Calculated properties

| formula | space group | method | result |
|---|---|---|---|
| InN3Sc2 | P-3m1 | PET-OMAD-S (machine-learned potential) | polycrystalline shear modulus in the Voigt-Reuss-Hill approximation 114.7 GPa; Hill-averaged Young's modulus 288.1 GPa; C11 385.1 GPa; C12 118.7 GPa; C13 103.2 GPa; C33 353.2 GPa |
| AgNi4Pt5 | P4/mmm | DFT-r2SCAN | lightness (L*) 85; a* 1; CIELAB yellow-blue coordinate b* 2; metric chroma C*_ab 2 |
| Cs2Pb2STe2 | C2/m | TPSS | mean atomic volume 46.1 Å3/atom |
| rock-salt niobium(IV) carbide | - | DFT-r2SCAN | critical temperature T_c (Coulomb pseudopotential μ* = 0.10) 20 K; critical temperature T_c (Coulomb pseudopotential μ* = 0.16) 13 K |